Simulation summary

Within r²SCAN, MgAu<sub>4</sub>P<sub>2</sub> (P4<sub>2</sub>/mnm, no. 136) is found to have a unit cell volume (14 atoms) of 261.9 Å³ and a volume per atom of 18.71 Å³.
Ti2CSb (P63/mmc) was studied in PBEsol, where its unit cell volume (8 atoms) equals 116.4 Å³.
Within r2SCAN+rVV10, Zn2AuSbO6 (P21/c) is found to have a cell volume V (Z = 2) of 230.8 Å³.
Tl<sub>2</sub>CaO<sub>2</sub> (R-3m, no. 166) was studied in r²SCAN, where its volume of the conventional unit cell (hexagonal axes, Z = 3) equals 294.1 Å³.
BaAuAg (C2/m, no. 12) was studied in PBEsol, where its volume of the conventional unit cell (Z = 4) equals 329.6 Å³.
Within PET-OMAD-S (machine-learned potential), BaZrN2 (P4/nmm) is found to have a unit cell volume (Z = 2) of 142.8 Å³ and a volume per atom of 17.85 Å³.
Ni<sub>3</sub>VS<sub>4</sub> (P-43m, no. 215) was studied in PBE, where its cell volume (Z = 1) equals 147.3 Å³.
Within LDA, β-cristobalite silica (I-42d, no. 122) is found to have a cell volume of 175.6 Å³ and a number of atoms in the cell of 12.
Within HISS, MgCuInTe<sub>2</sub>S (Cm, no. 8) is found to have a volume of the conventional unit cell of 333.2 Å³, a number of formula units Z of 2 and a volume per atom of 27.77 Å³.
Within r²SCAN, Zr<sub>2</sub>Co<sub>15</sub>Ni<sub>2</sub> (R-3m, no. 166) is found to have a unit cell volume (hexagonal axes) of 687.4 Å³, a number of atoms in the cell of 57 and a volume per atom of 12.06 Å³.
Within HSE06+D3, zircon-type terbium vanadate is found to have a cell volume V (24 atoms) of 314.9 Å³ and a volume per atom of 13.12 Å³.
Zr<sub>5</sub>Se<sub>6</sub>Te<sub>4</sub> (P3m1, no. 156) was studied in rev-vdW-DF2, where its conventional cell volume equals 405.0 Å³, its number of formula units Z equals 1 and its volume per atom equals 27.00 Å³.
Within PET-OMat-S (machine-learned potential), NiAu<sub>2</sub>Ga<sub>2</sub> (P3m1, no. 156) is found to have a unit cell volume (Z = 1) of 85.91 Å³.
Within r²SCAN, TiGe<sub>3</sub>C<sub>4</sub> (P3m1, no. 156) is found to have a conventional cell volume of 98.03 Å³ and a number of atoms in the cell of 8.
Within OFR2, CsCl-type TmZn is found to have a unit cell volume (Z = 1) of 41.48 Å³.
La<sub>5</sub>Mg<sub>3</sub>N<sub>7</sub> (P6<sub>3</sub>/mmc, no. 194) was studied in r²SCAN, where its conventional cell volume equals 500.1 Å³ and its number of atoms in the cell equals 30.
α-titanium(III) oxide was studied in PBEsol, where its unit cell volume (hexagonal axes) equals 305.2 Å³ and its number of atoms in the cell equals 30.
Within r²SCAN, half-Heusler LiInSn is found to have a unit cell volume of 303.7 Å³ and a number of formula units Z of 4.
La2GeTe (P42/mmc) was studied in r2SCAN+rVV10, where its conventional cell volume equals 520.5 Å³ and its number of formula units Z equals 4.
Al<sub>5</sub>GeP<sub>4</sub> (I-4, no. 82) was studied in PBEsol, where its unit cell volume (Z = 2) equals 422.4 Å³.
Within r²SCAN, ScZr<sub>3</sub>N<sub>4</sub> (Pm-3m, no. 221) is found to have a volume of the conventional unit cell (8 atoms) of 94.96 Å³.
Mn<sub>4</sub>CoIr<sub>3</sub> (P6<sub>3</sub>/mmc, no. 194) was studied in r²SCAN, where its unit-cell volume (16 atoms) equals 216.2 Å³ and its volume per atom equals 13.51 Å³.
Within PET-MAD-S 1.6 (machine-learned potential), PbBF<sub>4</sub>I (F-43m, no. 216) is found to have a cell volume of 481.4 Å³, a number of atoms in the cell of 28 and a volume per atom of 17.19 Å³.
Within PBE, PbRu<sub>2</sub>SnO<sub>6</sub> (R3, no. 146) (remark: doubtful: it relaxed to a cell whose proportions differ from the given one's by over 8%) is found to have a unit cell volume (hexagonal axes, 30 atoms) of 376.0 Å³ and a volume per atom of 12.53 Å³.
Ta2Ti2CN3 (Pm) was studied in r²SCAN, where its unit cell volume (8 atoms) equals 84.11 Å³ and its volume per atom equals 10.51 Å³.
Within PET-OMAD-S (machine-learned potential), SrCaY4O8 (Amm2) is found to have a cell volume V of 397.6 Å³, a number of formula units Z of 2 and a volume per atom of 14.20 Å³.
Within PBE, β-cobalt is found to have a conventional cell volume of 43.40 Å³ and a number of atoms in the cell of 4.
CaPt3P (I4mm) was studied in r²SCAN, where its conventional cell volume equals 174.1 Å³ and its number of formula units Z equals 2.
TiSi<sub>2</sub>O<sub>6</sub> (C222, no. 21) was studied in PBEsol, where its unit cell volume equals 284.5 Å³ and its number of formula units Z equals 2.
Within PBEsol, Lu<sub>6</sub>CoRhNi<sub>4</sub> (I4/mmm, no. 139) is found to have a conventional cell volume (24 atoms) of 413.4 Å³.
MnZnSeTe (P3m1, no. 156) was studied in revTPSS (remark: not the ground state), where its volume of the conventional unit cell equals 83.85 Å³, its number of formula units Z equals 1 and its volume per atom equals 20.96 Å³.
YAgMgTe<sub>3</sub> (R3m, no. 160) was studied in r2SCANh, where its unit-cell volume (hexagonal axes, Z = 3) equals 585.9 Å³ and its volume per atom equals 32.55 Å³.